Computed values

## Sr3Ta2O8 (No. 15), (110)-oriented surface, terminated by SrO2 over O
r²SCAN results
outward shift δz of outer O atoms with respect to mid-slab: -0.11 angstrom
outward shift δz of outer Sr atoms with respect to mid-slab: -0.20 angstrom

## Fe5Co (No. 164), (11-20)-oriented surface, terminated by Fe5Co over Fe5Co
r²SCAN results
outward shift δz of outer Fe atoms with respect to mid-slab: 0.00 angstrom
outward shift δz of outer Co atoms with respect to mid-slab: -0.10 angstrom

## Be2Si2As3P (No. 5), (100)-oriented surface, terminated by half a plane of As over BeSi
r²SCAN results
outward shift δz of outer As atoms with respect to mid-slab: 0.06 angstrom

## La3Si2 (No. 127), (001)-oriented surface, terminated by half a plane of La over LaSi2
r²SCAN results
outward shift δz of outer La atoms with respect to mid-slab: -0.28 angstrom

## vysotskite (PdS), (121)-oriented surface, terminated by S over S and Pd
r²SCAN results
outward shift δz of outer S atoms with respect to mid-slab: -0.09 angstrom

## BaIn2As2 (No. 10), (10-1)-oriented surface, terminated by half a plane of Ba over Ba
r2SCAN+rVV10 results
outward shift δz of outer Ba atoms with respect to mid-slab: -0.20 angstrom

## Na2Zn(OH)4 (No. 14), (010)-oriented surface, terminated by H over Na, H (out of OH2), O, OH (out of OH2) and OH
r²SCAN results
outward shift δz of outer H atoms with respect to mid-slab: -0.08 angstrom

## CeRu2P2 (No. 139), (103)-oriented surface, terminated by Ru over P
r²SCAN results
outward shift δz of outer Ru atoms with respect to mid-slab: -0.43 angstrom

## Ba2InMoO6 (I4/mmm), (101) surface, ending in half a plane of In over BaO3
r2SCAN+U results
outward shift δz of outer In atoms with respect to mid-slab: 0.13 angstrom

## vacancy-ordered double perovskite Rb2PdBr6, (331)-oriented surface, terminated by 2 Br (out of RbBr3) over RbBr (out of RbBr3) and Pd
r2SCAN+rVV10 results
outward shift δz of outer Br atoms with respect to mid-slab: -0.04 angstrom

## Sr3Sn2O7 (No. 139), (110)-oriented surface, terminated by half a plane of O over Sr3Sn2O3
r²SCAN results
outward shift δz of outer O atoms with respect to mid-slab: -0.39 angstrom

## AlB2-type TaB2 (P6/mmm), (10-10) surface, ending in half a plane of Ta over B
r²SCAN results
outward shift δz of outer Ta atoms with respect to mid-slab: -0.22 angstrom

## kyawthuite (BiSbO4) (C2/c), (100) surface, ending in half a plane of Bi over O
r²SCAN results
outward shift δz of outer Bi atoms with respect to mid-slab: -0.64 angstrom

## Zr5CuSn3 (P63/mcm), (10-11) surface, ending in half a plane of Zr2Cu over Sn, Zr, ZrSn, Zr, Sn, Zr2Cu and Sn
r²SCAN results
outward shift δz of outer Zr atoms with respect to mid-slab: -0.38 angstrom
outward shift δz of outer Cu atoms with respect to mid-slab: 0.01 angstrom

## ScB12 (Fm-3m), (110) surface, ending in half a plane of ScB2 over 5 B
r²SCAN results
outward shift δz of outer Sc atoms with respect to mid-slab: -0.24 angstrom
outward shift δz of outer B atoms with respect to mid-slab: -0.02 angstrom

## tetragonal Gd2Mo3O12, (001)-oriented surface, terminated by O over Mo
r²SCAN results
outward shift δz of outer O atoms with respect to mid-slab: 0.01 angstrom

## monoclinic NbTe2, (20-1)-oriented surface, terminated by Te over Te and Te
r2SCAN+rVV10 results
outward shift δz of outer Te atoms with respect to mid-slab: 0.00 angstrom

## YPd2Al (No. 194), (10-10)-oriented surface, terminated by half a plane of Al over YPd2
r²SCAN results
outward shift δz of outer Al atoms with respect to mid-slab: -0.21 angstrom

## TaNiS5 (No. 63), (041)-oriented surface, terminated by S over half a plane of Ni and S
r2SCAN+rVV10 results
outward shift δz of outer S atoms with respect to mid-slab: -0.04 angstrom

## PtPS4 (No. 2), (01-1)-oriented surface, terminated by S over S and 2 S
r2SCAN+rVV10 results
outward shift δz of outer S atoms with respect to mid-slab: -0.02 angstrom